First-principles data

| formula | symmetry | functional | result |
|---|---|---|---|
| tetragonal Pd$_5$AgBi | P4/mmm, No. 123 | r²SCAN | imaginary part of the interband dielectric function at 0.5 eV 68; imaginary part of the interband dielectric function at 0.75 eV 37; imaginary part of the interband dielectric function at 1 eV 32; imaginary part of the interband dielectric function at 1.25 eV 26; imaginary part of the interband dielectric function at 1.5 eV 24; imaginary part of the interband dielectric function at 2 eV 18 |
| cubic Sc$_2$ZnAl | Fm$\bar{3}$m, No. 225 | r²SCAN | imaginary part of the interband dielectric function at 0.5 eV 24; imaginary part of the interband dielectric function at 0.75 eV 5.0; imaginary part of the interband dielectric function at 1 eV 8.0; imaginary part of the interband dielectric function at 1.25 eV 16; imaginary part of the interband dielectric function at 1.5 eV 35; imaginary part of the interband dielectric function at 2 eV 25 |
| La6CoIrPt2 | R3 | r²SCAN | imaginary part of the interband dielectric function at 3 eV 9.8; imaginary part of the interband dielectric function at 5 eV 7.3 |
| rhombohedral Ti2AgN | R-3m, no. 166 | r²SCAN | imaginary part of the interband dielectric function at 0.5 eV 101; imaginary part of the interband dielectric function at 0.75 eV 57; imaginary part of the interband dielectric function at 1 eV 39; imaginary part of the interband dielectric function at 1.25 eV 29; imaginary part of the interband dielectric function at 1.5 eV 18; imaginary part of the interband dielectric function at 2 eV 15 |
| tetragonal Y$_5$SnS$_4$ | I4/m, No. 87 | r²SCAN | imaginary part of the interband dielectric function at 3 eV 6.7; imaginary part of the interband dielectric function at 5 eV 5.5 |
| tetragonal Fe$_5$Pt$_4$ | I4/mmm, No. 139 | r²SCAN | imaginary part of the interband dielectric function at 0.5 eV 82; imaginary part of the interband dielectric function at 0.75 eV 38; imaginary part of the interband dielectric function at 1 eV 31; imaginary part of the interband dielectric function at 1.25 eV 30; imaginary part of the interband dielectric function at 1.5 eV 25; imaginary part of the interband dielectric function at 2 eV 27 |
| cubic ScTiIrCu | F$\bar{4}$3m, No. 216 | r²SCAN | imaginary part of the interband dielectric function at 0.5 eV 55; imaginary part of the interband dielectric function at 0.75 eV 44; imaginary part of the interband dielectric function at 1 eV 38; imaginary part of the interband dielectric function at 1.25 eV 35; imaginary part of the interband dielectric function at 1.5 eV 19; imaginary part of the interband dielectric function at 2 eV 15 |
| Zr4RhCu3 | R-3m | r²SCAN | imaginary part of the interband dielectric function at 3 eV 8.2; imaginary part of the interband dielectric function at 5 eV 10 |
| monoclinic Sr$_5$Ni$_2$Zn$_5$ | C2/m, No. 12 | r²SCAN | imaginary part of the interband dielectric function at 0.5 eV 72; imaginary part of the interband dielectric function at 0.75 eV 51; imaginary part of the interband dielectric function at 1 eV 34; imaginary part of the interband dielectric function at 1.25 eV 22; imaginary part of the interband dielectric function at 1.5 eV 15; imaginary part of the interband dielectric function at 2 eV 11 |
| monoclinic Au$_7$Ga$_3$Sn | C2/m, No. 12 | r²SCAN | imaginary part of the interband dielectric function at 3 eV 11; imaginary part of the interband dielectric function at 5 eV 5.2 |
| orthorhombic Sc$_2$InO | Cmcm, No. 63 | r²SCAN | imaginary part of the interband dielectric function at 0.5 eV 40; imaginary part of the interband dielectric function at 0.75 eV 27; imaginary part of the interband dielectric function at 1 eV 24; imaginary part of the interband dielectric function at 1.25 eV 21; imaginary part of the interband dielectric function at 1.5 eV 20; imaginary part of the interband dielectric function at 2 eV 17 |
| Ba2Pd6SiAs | R-3m | r²SCAN | imaginary part of the interband dielectric function at 0.5 eV 22; imaginary part of the interband dielectric function at 0.75 eV 31; imaginary part of the interband dielectric function at 1 eV 27; imaginary part of the interband dielectric function at 1.25 eV 11; imaginary part of the interband dielectric function at 1.5 eV 16; imaginary part of the interband dielectric function at 2 eV 15 |
| tetragonal Sr$_2$Cu$_4$AgAs$_3$ | P$\bar{4}$m2, No. 115 | r²SCAN | imaginary part of the interband dielectric function at 3 eV 14; imaginary part of the interband dielectric function at 5 eV 7.3 |
| monoclinic Zr$_4$Ni$_2$Ga$_5$ | P2/m, No. 10 | r²SCAN | imaginary part of the interband dielectric function at 3 eV 18; imaginary part of the interband dielectric function at 5 eV 10 |
| D019 MgCd3 | P63/mmc | r²SCAN | imaginary part of the interband dielectric function at 3 eV 4.6; imaginary part of the interband dielectric function at 5 eV 0.70 |
| trigonal Ca$_3$Al$_4$Si$_6$ | P$\bar{3}$m1, No. 164 | r²SCAN | imaginary part of the interband dielectric function at 3 eV 23; imaginary part of the interband dielectric function at 5 eV 9.7 |
| rhombohedral Zr$_2$ZnC | R$\bar{3}$m, No. 166 | r²SCAN | imaginary part of the interband dielectric function at 0.5 eV 20; imaginary part of the interband dielectric function at 0.75 eV 27; imaginary part of the interband dielectric function at 1 eV 26; imaginary part of the interband dielectric function at 1.25 eV 30; imaginary part of the interband dielectric function at 1.5 eV 22; imaginary part of the interband dielectric function at 2 eV 13 |
| tetragonal TiAgIn$_2$ | P4/mmm, No. 123 | r²SCAN | imaginary part of the interband dielectric function at 3 eV 19; imaginary part of the interband dielectric function at 5 eV 8.3 |
| rhombohedral AgCoTe$_2$ | R$\bar{3}$m, No. 166 | r²SCAN+rVV10 | imaginary part of the interband dielectric function at 0.5 eV 2.4; imaginary part of the interband dielectric function at 0.75 eV 0.62; imaginary part of the interband dielectric function at 1 eV 6.8; imaginary part of the interband dielectric function at 1.25 eV 13; imaginary part of the interband dielectric function at 1.5 eV 11; imaginary part of the interband dielectric function at 2 eV 15 |
| orthorhombic LaCoGa$_2$ | Cmcm, No. 63 | r²SCAN | imaginary part of the interband dielectric function at 3 eV 16; imaginary part of the interband dielectric function at 5 eV 8.7 |
| hexagonal Sc$_3$Ni$_2$RuGa$_3$ | P$\bar{6}$2m, No. 189 | r²SCAN | imaginary part of the interband dielectric function at 0.5 eV 64; imaginary part of the interband dielectric function at 0.75 eV 47; imaginary part of the interband dielectric function at 1 eV 33; imaginary part of the interband dielectric function at 1.25 eV 19; imaginary part of the interband dielectric function at 1.5 eV 18; imaginary part of the interband dielectric function at 2 eV 15 |
| tetragonal Pd$_5$SbSe | P4/mmm, No. 123 | r²SCAN | imaginary part of the interband dielectric function at 0.5 eV 41; imaginary part of the interband dielectric function at 0.75 eV 37; imaginary part of the interband dielectric function at 1 eV 27; imaginary part of the interband dielectric function at 1.25 eV 27; imaginary part of the interband dielectric function at 1.5 eV 22; imaginary part of the interband dielectric function at 2 eV 14 |